PET-OMat-S (machine-learned potential) gives Pb4HgSTe4 [R-3m] a unit cell volume (hexagonal axes) of 970.7 Å³ and a number of formula units Z of 3. r²SCAN predicts that monoclinic Cu2 Ni1 Rh1 [C2/m] has a unit cell volume (Z = 2) of 94.84 Å³. GGA-PBEsol gives hexagonal Al13 La16 [P-62m] a unit cell volume (29 atoms) of 778.4 Å³. GGA-PBEsol predicts that trigonal Al1 Ga1 N2 [P3m1] has a unit cell volume of 87.32 Å³ and a number of formula units Z of 2. PBE+U gives monoclinic Mo2 Ni1 O7 Rb1 [P2/c] a unit cell volume of 314.2 Å³ and a number of atoms in the cell of 22. r2SCAN+rVV10 gives orthorhombic As3 Rb4 [Cmcm] a unit cell volume of 1007 Å³ and a number of formula units Z of 4. r²SCAN gives orthorhombic Ag2 Cd1 Pb1 S2 Se2 [Fmm2] a unit cell volume of 864.2 Å³ and a number of formula units Z of 4. PET-OMAD-S (machine-learned potential) gives rhombohedral As2 Hg4 Sr1 [R-3m] a unit cell volume (hexagonal axes) of 506.8 Å³ and a number of atoms in the cell of 21.